First-principles data

At the DFT (r2SCAN) level, NiSbTe (Pmn2₁, #31) shows an energy above hull (E_hull) of 23 meV/atom, an energy of cohesion of 3.37 eV per atom, a DOS(EF) of 0.58 per eV per atom, a bare Sommerfeld coefficient of 4.08 mJ/(mol K²), a mass per unit volume of 7.74 g/cm^3 and a formation energy per atom including spin-orbit coupling of -0.206 eV per atom.
At the DFT (r2SCAN) level, YCu₂Sn (P6₃/mmc, #194) shows an energy above hull (E_hull) of 78 meV/atom, an energy of cohesion of 4.23 eV per atom, a DOS(EF) of 0.47 per eV per atom, a bare Sommerfeld coefficient of 4.40 mJ/(mol K²), a mass per unit volume of 7.48 g/cm^3 and a formation energy per atom including spin-orbit coupling of -0.433 eV per atom.
According to DFT (r2SCAN), Ba2Pd2In (C2/c) has an energy above hull (E_hull) of 0.0 meV/atom, an energy of cohesion of 3.59 eV per atom, a DOS(EF) of 0.31 per eV per atom, a bare Sommerfeld coefficient of 3.70 mJ/(mol K²) and a mass per unit volume of 7.07 g/cm^3.
At the DFT (r2SCAN) level, Ti₈Ru₃Pd (P4/mmm, #123) shows an energy above hull (E_hull) of 14 meV/atom, an energy of cohesion of 5.57 eV per atom, a DOS(EF) of 0.87 per eV per atom, a bare Sommerfeld coefficient of 24.7 mJ/(mol K²) and a mass per unit volume of 7.15 g/cm^3.
According to DFT (r2SCAN), La₂Pt₆GeB (I4mm, #107) has an energy above hull (E_hull) of 37 meV/atom, an energy of cohesion of 6.16 eV per atom, a DOS(EF) of 0.42 per eV per atom, a bare Sommerfeld coefficient of 9.8 mJ/(mol K²), a mass per unit volume of 13.94 g/cm^3 and a formation energy per atom including spin-orbit coupling of -0.922 eV per atom.
According to DFT (r2SCAN), PtSe₂ (Cmcm, #63) has an energy above hull (E_hull) of 113 meV/atom, an energy of cohesion of 3.92 eV per atom, a DOS(EF) of 0.30 per eV per atom, a bare Sommerfeld coefficient of 2.10 mJ/(mol K²), a mass per unit volume of 9.65 g/cm^3 and a formation energy per atom including spin-orbit coupling of -0.330 eV per atom. In the lab, PtSe2 (P-3m1) shows a density of 9.53 g/cm³.
According to DFT (r2SCAN), Sc₈CS₄ (R-3m, #166) has an energy above hull (E_hull) of 34 meV/atom, an energy of cohesion of 5.42 eV per atom, a DOS(EF) of 0.43 per eV per atom, a bare Sommerfeld coefficient of 13.1 mJ/(mol K²) and a mass per unit volume of 3.36 g/cm^3.
At the DFT (r2SCAN) level, ZrMn₆Ga₂Sn₄ (P6/mmm, #191) shows an energy above hull (E_hull) of 50 meV/atom, an energy of cohesion of 3.52 eV per atom, a DOS(EF) of 0.56 per eV per atom, a bare Sommerfeld coefficient of 17.2 mJ/(mol K²), a mass per unit volume of 7.36 g/cm^3 and a formation energy per atom including spin-orbit coupling of -0.156 eV per atom.
According to DFT (r2SCAN), BaIr₂AsP (I4mm, #107) has an energy above hull (E_hull) of 6 meV/atom, an energy of cohesion of 5.38 eV per atom, a DOS(EF) of 0.52 per eV per atom, a bare Sommerfeld coefficient of 6.15 mJ/(mol K²), a mass per unit volume of 10.04 g/cm^3 and a formation energy per atom including spin-orbit coupling of -0.853 eV per atom.
At the r²SCAN+rVV10 level, Ba3Zn2Bi4 (C2/m) shows an energy above hull (E_hull) of 20 meV/atom, an energy of cohesion of 3.03 eV per atom, a DOS(EF) of 0.16 per eV per atom, a bare Sommerfeld coefficient of 3.42 mJ/(mol K²), a mass per unit volume of 7.29 g/cm^3 and a formation energy per atom including spin-orbit coupling of -0.776 eV per atom.
At the DFT (r2SCAN) level, Sc₆TiS₈ (Fm-3m, #225) shows an energy above hull (E_hull) of 22 meV/atom, an energy of cohesion of 5.60 eV per atom, a DOS(EF) of 0.41 per eV per atom, a bare Sommerfeld coefficient of 14.4 mJ/(mol K²) and a mass per unit volume of 3.44 g/cm^3.
According to DFT (r2SCAN), Bi2PtO4 (P4/ncc) has an energy above hull (E_hull) of 27 meV/atom, an energy of cohesion of 4.14 eV per atom, a DOS(EF) of 0.15 per eV per atom, a bare Sommerfeld coefficient of 2.52 mJ/(mol K²), a mass per unit volume of 9.95 g/cm^3 and a formation energy per atom including spin-orbit coupling of -0.941 eV per atom.
According to DFT (r2SCAN), La₈Ni₂Rh (C2/m, #12) has an energy above hull (E_hull) of 39 meV/atom, an energy of cohesion of 4.46 eV per atom, a DOS(EF) of 0.90 per eV per atom, a bare Sommerfeld coefficient of 23.3 mJ/(mol K²) and a mass per unit volume of 6.37 g/cm^3.
At the DFT (r2SCAN) level, Sc6In2B (Fm-3m) shows an energy above hull (E_hull) of 0.0 meV/atom, an energy of cohesion of 4.40 eV per atom, a DOS(EF) of 0.74 per eV per atom, a bare Sommerfeld coefficient of 15.66 mJ/(mol K²) and a mass per unit volume of 4.35 g/cm^3.
At the DFT (r2SCAN) level, Ca₃Ag₄In₂ (C2/m, #12) shows an energy above hull (E_hull) of 38 meV/atom, an energy of cohesion of 2.86 eV per atom, a DOS(EF) of 0.49 per eV per atom, a bare Sommerfeld coefficient of 10.35 mJ/(mol K²) and a mass per unit volume of 5.88 g/cm^3.
According to DFT (r2SCAN), Sr₂CaPd₄Sn₃ (P-4m2, #115) has an energy above hull (E_hull) of 28 meV/atom, an energy of cohesion of 3.95 eV per atom, a DOS(EF) of 0.56 per eV per atom, a bare Sommerfeld coefficient of 13.2 mJ/(mol K²), a mass per unit volume of 6.88 g/cm^3 and a formation energy per atom including spin-orbit coupling of -0.761 eV per atom.
At the DFT (r2SCAN) level, ordered Hf₁.₅Zr₁.₅In (Pmmm, #47) shows an energy above hull (E_hull) of 6 meV/atom, an energy of cohesion of 5.36 eV per atom, a DOS(EF) of 0.72 per eV per atom, a bare Sommerfeld coefficient of 6.80 mJ/(mol K²), a mass per unit volume of 9.85 g/cm^3 and a formation energy per atom including spin-orbit coupling of -0.238 eV per atom.
According to DFT (r2SCAN), MgRh2Sn2 (P4/mbm) has an energy above hull (E_hull) of 93 meV/atom, an energy of cohesion of 4.27 eV per atom, a DOS(EF) of 0.23 per eV per atom, a bare Sommerfeld coefficient of 2.75 mJ/(mol K²), a mass per unit volume of 8.63 g/cm^3 and a formation energy per atom including spin-orbit coupling of -0.447 eV per atom.
At the DFT (r2SCAN) level, BaSrPdSi3 (Fmmm) shows an energy above hull (E_hull) of 6 meV/atom, an energy of cohesion of 4.32 eV per atom, a DOS(EF) of 0.42 per eV per atom, a bare Sommerfeld coefficient of 5.88 mJ/(mol K²) and a mass per unit volume of 4.68 g/cm^3.
At the DFT (r2SCAN) level, Ca4Pd3Ge (Pmm2) shows an energy above hull (E_hull) of 55 meV/atom, an energy of cohesion of 3.74 eV per atom, a DOS(EF) of 0.44 per eV per atom, a bare Sommerfeld coefficient of 8.24 mJ/(mol K²) and a mass per unit volume of 4.76 g/cm^3.
According to DFT (r2SCAN), MgNb₃Ir₄ (P4/mmm, #123) has an energy above hull (E_hull) of 37 meV/atom, an energy of cohesion of 6.74 eV per atom, a DOS(EF) of 0.82 per eV per atom, a bare Sommerfeld coefficient of 15.52 mJ/(mol K²), a mass per unit volume of 14.19 g/cm^3 and a formation energy per atom including spin-orbit coupling of -0.543 eV per atom.
At the DFT (r2SCAN) level, Sc₂Co₅GeB₂ (P4/mbm, #127) shows an energy above hull (E_hull) of 22 meV/atom, an energy of cohesion of 5.26 eV per atom, a DOS(EF) of 0.26 per eV per atom, a bare Sommerfeld coefficient of 6.0 mJ/(mol K²) and a mass per unit volume of 7.21 g/cm^3.
At the DFT (r2SCAN) level, Mg₂Ni₆C (P4/mmm, #123) shows an energy above hull (E_hull) of 65 meV/atom, an energy of cohesion of 4.44 eV per atom, a DOS(EF) of 0.14 per eV per atom, a bare Sommerfeld coefficient of 2.97 mJ/(mol K²) and a mass per unit volume of 6.85 g/cm^3.
At the DFT (r2SCAN) level, Pd₂PtAg₂ (R-3m, #166) shows an energy above hull (E_hull) of 41 meV/atom, an energy of cohesion of 3.96 eV per atom, a DOS(EF) of 0.74 per eV per atom, a bare Sommerfeld coefficient of 8.65 mJ/(mol K²), a mass per unit volume of 13.12 g/cm^3 and a formation energy per atom including spin-orbit coupling of -0.033 eV per atom.